DFT results

Formula & Symmetry & Method & Remark & Result \\
\hline
cubic perovskite caesium cadmium fluoride & Pm$\bar{3}$m & SevenNet-l3i5 (machine-learned potential) & - & unit cell volume (5 atoms) 95.05 Å³ \\
lead tin selenide (PbSn$_{3}$Se$_{4}$) & Cmmm & r2SCAN meta-GGA & - & unit cell volume 445.2 Å³; number of atoms in the cell 16 \\
Cl$_{2}$CuLi$_{4}$N & Immm & PET-OMat-S (machine-learned potential) & - & unit cell volume 253.7 Å³; number of formula units Z 2 \\
Ti-V-Ga compound Ti$_{4}$VGa$_{3}$ & I4/mcm & PET-OMat-S (machine-learned potential) & - & unit cell volume 508.2 Å³; number of atoms in the cell 32 \\
lanthanum magnesium silver arsenide (LaMgAgAs$_{2}$) & P3m1 & r2SCAN+rVV10 & - & unit cell volume 118.0 Å³; number of formula units Z 1 \\
trigonal tellurium & - & r2SCAN meta-GGA & - & unit cell volume (3 atoms) 109.3 Å³ \\
PtO2 & P63mc & PET-OMat-S+D3(BJ) (machine-learned potential) & - & unit cell volume (Z = 2) 71.82 Å³; volume per atom 11.97 Å³ \\
silver bismuth selenide (Ag$_{3}$BiSe$_{4}$) & P2$_{1}$/c & r2SCAN+rVV10 & - & unit cell volume (32 atoms) 770.2 Å³ \\
Ca$_{2}$NF (calcium nitride fluoride) & R$\bar{3}$m & r2SCAN meta-GGA & - & unit cell volume (hexagonal axes, 12 atoms) 183.5 Å³; volume per atom 15.29 Å³ \\
TaMo7 & Im-3m & DFT (PBEsol) & - & unit cell volume (Z = 2) 249.2 Å³ \\
indium gallium nitride (InGa$_{2}$N$_{3}$) & Imm2 & PET-OMat-S (machine-learned potential) & - & unit cell volume (Z = 2) 156.9 Å³ \\
Ta-Pd-Ga compound Ta$_{2}$Pd$_{9}$Ga & P4/mmm & r2SCAN meta-GGA & - & unit cell volume 180.6 Å³; number of formula units Z 1 \\
Pd-Ni-Ga compound PdNi$_{2}$Ga & P4/mmm & MS-PBEl & - & unit cell volume 49.15 Å³; number of formula units Z 1; volume per atom 12.29 Å³ \\
CsHNa$_{2}$Se$_{2}$ & I4mm & r2SCAN meta-GGA & - & unit cell volume 327.8 Å³; number of atoms in the cell 12; volume per atom 27.32 Å³ \\
Mg-Zr-Au compound MgZrAu$_{2}$ & P4/mmm & r2SCAN meta-GGA & - & unit cell volume 74.52 Å³; number of formula units Z 1 \\
beta-anhydrous magnesium chloride & - & SevenNet-0+D3(BJ) (machine-learned potential) & - & unit cell volume 67.50 Å³; number of formula units Z 1 \\
O$_{6}$P$_{2}$V & C2/c & r2SCAN meta-GGA & - & unit cell volume (Z = 4) 417.2 Å³ \\
Ti-Pt compound TiPt$_{2}$ & Cmcm & MACE-MPA-0 (machine-learned potential) & - & unit cell volume (Z = 4) 187.1 Å³ \\
Pb4TiGe3O12 & R3m & r2SCAN meta-GGA & - & unit cell volume (hexagonal axes) 1011 Å³; number of atoms in the cell 60 \\
Co-Au compound CoAu$_{5}$ & Cmmm & EAM (force field) & not the ground state & unit cell volume (12 atoms) 191.8 Å³ \\
Al$_{6}$As$_{3}$PSb$_{2}$ & P3m1 & SevenNet-l3i5 (machine-learned potential) & - & unit cell volume 301.8 Å³; number of formula units Z 1 \\
In-Ga-Bi compound In$_{5}$Ga$_{3}$Bi$_{8}$ & C2/m & DFT (PBEsol) & - & unit cell volume 900.5 Å³; number of formula units Z 2 \\
Ba-Au-Sn compound BaAu$_{2}$Sn$_{2}$ & I4/mmm & optB88-vdW & - & unit cell volume (Z = 2) 271.2 Å³; volume per atom 27.12 Å³ \\
Ag-Ni-Au-Sn compound AgNi$_{2}$Au$_{2}$Sn & Imm2 & r2SCAN+rVV10 & - & unit cell volume (Z = 2) 195.0 Å³ \\
H$_{2}$Na$_{2}$S & I4/mmm & r2SCAN meta-GGA & - & unit cell volume 145.7 Å³; number of atoms in the cell 10 \\
Sc7Zr11HgB34Bi & P3m1 & r2SCAN meta-GGA & - & unit cell volume 591.8 Å³; number of formula units Z 1; volume per atom 10.96 Å³ \\
lithium chromium oxide (Li$_{4}$CrO$_{5}$) & C2/c & r2SCAN meta-GGA & - & unit cell volume (Z = 4) 376.0 Å³ \\
monoclinic hafnium(IV) oxide & P2$_{1}$/c & r2SCANh & - & unit cell volume 137.8 Å³; number of atoms in the cell 12 \\
ruthenium nickel germanide (RuNiGe$_{4}$) & R$\bar{3}$m & SevenNet-0 (machine-learned potential) & - & unit cell volume (hexagonal axes, Z = 3) 299.7 Å³ \\
palladium platinum antimonide (Pd$_{3}$Pt$_{2}$Sb) & Cmmm & r2SCAN meta-GGA & - & unit cell volume (12 atoms) 189.8 Å³ \\
sodium lanthanum tantalum oxide (NaLa$_{2}$TaO$_{6}$) & P2$_{1}$/c & HSE12s+SOC & - & unit cell volume 275.6 Å³; number of atoms in the cell 20 \\
tantalum vanadium carbide (TaVC$_{2}$) & P4/mmm & SCAN & - & unit cell volume (4 atoms) 40.30 Å³ \\